| compound | space group | method | result |
|---|---|---|---|
| NbV6Mo2 | C2/m | r²SCAN | nearest-neighbour V–Mo distance 2.57 angstrom; closest V–V contact distance 2.59 angstrom; nearest-neighbour Nb–V distance 2.69 angstrom |
| BaIrGa2 | Cmcm, #63 | r²SCAN | nearest-neighbour Ir–Ga distance 2.56 angstrom; nearest-neighbour Ba–Ir distance 3.20 angstrom |
| CaIn2Te4 | I4/m, #87 | r2SCAN+rVV10 | nearest-neighbour In–Te distance 2.82 angstrom; nearest-neighbour Ca–Te distance 3.16 angstrom |
| rhombohedral Ir3Te8 | - | r2SCAN+rVV10 | nearest-neighbour Ir–Te distance 2.66 angstrom |
| CH4FMgNa3O7P2 | P21/m, #11 | r2SCAN+rVV10 | nearest-neighbour H–O distance 0.99 angstrom; nearest-neighbour H–C distance 1.09 angstrom; nearest-neighbour P–O distance 1.52 angstrom; nearest-neighbour Mg–F distance 1.93 angstrom; nearest-neighbour Na–F distance 2.17 angstrom; nearest-neighbour Na–O distance 2.26 angstrom |
| ScZrN2 | P4/mmm, #123 | r²SCAN | nearest-neighbour Sc–N distance 2.27 angstrom; nearest-neighbour Zr–N distance 2.27 angstrom |
| FePdTeO6 | P42nm, #102 | r2SCAN+U | nearest-neighbour Te–O distance 1.94 angstrom; nearest-neighbour Fe–O distance 2.00 angstrom; nearest-neighbour Pd–O distance 2.06 angstrom |
| C20H14Cl2N2 | P-1 | r2SCAN+rVV10 | nearest-neighbour C–H distance 1.08 angstrom; nearest-neighbour C–N distance 1.32 angstrom; closest C–C contact distance 1.39 angstrom; nearest-neighbour C–Cl distance 1.74 angstrom |
| Sr3W5N12 | Ia-3d, #230 | r²SCAN | nearest-neighbour W–N distance 1.87 angstrom; nearest-neighbour Sr–N distance 2.58 angstrom |
| Sc2InB2 | Cmmm | r²SCAN | closest B–B contact distance 1.77 angstrom; nearest-neighbour Sc–B distance 2.47 angstrom; nearest-neighbour In–B distance 2.77 angstrom |
| Ca2Cu2Zn | C2/c, #15 | r²SCAN | nearest-neighbour Cu–Zn distance 2.54 angstrom; nearest-neighbour Ca–Cu distance 3.02 angstrom |
| Sc3Au5 | P-62m, #189 | r²SCAN | nearest-neighbour Sc–Au distance 2.80 angstrom; closest Au–Au contact distance 2.86 angstrom |
| LiNiOF2 | P21/c, #14 | r2SCAN+U | closest O–O contact distance 1.51 angstrom; nearest-neighbour Li–F distance 1.82 angstrom; nearest-neighbour Ni–F distance 1.98 angstrom |
| Na3LuI6 | C2, #5 | r2SCAN+rVV10 | nearest-neighbour Lu–I distance 2.98 angstrom; nearest-neighbour Na–I distance 3.14 angstrom |
| LiPrHf2N4 | Cmcm, #63 | r²SCAN | nearest-neighbour Li–N distance 1.89 angstrom; nearest-neighbour Hf–N distance 2.15 angstrom; nearest-neighbour Pr–N distance 2.46 angstrom |
| LuMnPO | Pmc21, #26 | r²SCAN | nearest-neighbour Mn–O distance 2.08 angstrom; nearest-neighbour Lu–O distance 2.16 angstrom; nearest-neighbour Mn–P distance 2.45 angstrom |
| Ag2HgGeTe2Se2 | C2, #5 | r2SCAN+rVV10 | nearest-neighbour Ge–Se distance 2.38 angstrom; nearest-neighbour Ag–Se distance 2.58 angstrom; nearest-neighbour Ge–Te distance 2.62 angstrom; nearest-neighbour Hg–Te distance 2.79 angstrom |
| Bi2CoTiO6 | R3, #146 | r2SCAN+U | nearest-neighbour Ti–O distance 1.89 angstrom; nearest-neighbour Co–O distance 2.04 angstrom; nearest-neighbour Bi–O distance 2.24 angstrom |
| C5H5N2NaO4 | P-1 | r2SCAN+rVV10 | nearest-neighbour O–H distance 0.97 angstrom; nearest-neighbour C–H distance 1.08 angstrom; nearest-neighbour C–N distance 1.16 angstrom; nearest-neighbour O–N distance 1.24 angstrom; nearest-neighbour C–O distance 1.25 angstrom; nearest-neighbour Na–O distance 2.37 angstrom |
| MoCrNiRh | Pmmm, #47 | r²SCAN | nearest-neighbour Mo–Cr distance 2.61 angstrom; nearest-neighbour Ni–Rh distance 2.61 angstrom |
| CdFeCr4S8 | F-43m | r²SCAN | nearest-neighbour Fe–S distance 2.35 angstrom; nearest-neighbour Cr–S distance 2.40 angstrom; nearest-neighbour Cd–S distance 2.46 angstrom |
| ScPdCuIn | F-43m | r²SCAN | nearest-neighbour Cu–In distance 2.80 angstrom; nearest-neighbour Pd–In distance 2.80 angstrom; nearest-neighbour Sc–Pd distance 2.80 angstrom |
| Na6Mn3Br14 | P3, #143 | r2SCAN+U+rVV10 | nearest-neighbour Mn–Br distance 2.48 angstrom; nearest-neighbour Na–Br distance 2.83 angstrom |
| SrAgInF6 | P42nm | r²SCAN | nearest-neighbour In–F distance 2.08 angstrom; nearest-neighbour Sr–F distance 2.38 angstrom; nearest-neighbour Ag–F distance 2.40 angstrom |